Simulation summary

DFT-PBEsol run on TiWHfC (P-6m2) finished: cell volume V = 117.1 Å³, number of formula units Z = 2
r²SCAN+rVV10 run on InNi8CuSn2 (P3m1) finished: conventional cell volume (Z = 1) = 151.2 Å³
r²SCAN+rVV10 run on CdGeI4 (P2/m) finished: unit cell volume (Z = 1) = 215.2 Å³
PET-MAD-S 1.6 (machine-learned potential) run on In4SbAs3 (P-43m) finished: cell volume V (8 atoms) = 239.8 Å³
DFT-PBEsol run on CoAl (P-6m2) finished: volume of the unit cell = 23.78 Å³, number of atoms in the cell = 2, volume per atom = 11.89 Å³
DFT (r2SCAN) run on Ag7Ge (Fm-3m) finished: volume of the unit cell = 553.9 Å³, number of atoms in the cell = 32
DFT (r2SCAN) run on YTlSe2 (P6_3/mmc) finished: volume of the conventional unit cell = 233.1 Å³, number of formula units Z = 2
r²SCAN+rVV10 run on CsAuS3 (C2/c) finished: cell volume V (20 atoms) = 562.6 Å³
DFT-PBE run on CdZn3Se4 (P-43m) finished: unit cell volume = 200.5 Å³, number of atoms in the cell = 8
DFT-PBEsol run on ZrTiPbO2 (Cmcm) finished: unit cell volume = 303.2 Å³, number of formula units Z = 4, volume per atom = 15.16 Å³
optB86b-vdW run on B2 TmCd finished: conventional cell volume = 48.76 Å³, number of atoms in the cell = 2
r²SCAN+SOC run on Ta (Fd-3m) finished: cell volume (24 atoms) = 444.8 Å³